First-principles data

| formula | symmetry | system | theory | result |
|---|---|---|---|---|
| tetragonal Zn<sub>2</sub>GdSiGe | P4/mmm | - | GGA-PBEsol | N(E) within ~0.4 eV of E<sub>F</sub> 0.600 states/eV per atom; spin polarisation near the Fermi level -47.22 %; maximum site-projected spin moment 6.744 μ_B |
| monoclinic PtPd<sub>8</sub>Te<sub>6</sub> | Cm | small pair separation | optB86b-vdW | N(E) within ~0.4 eV of E<sub>F</sub> 0.558 states/eV per atom |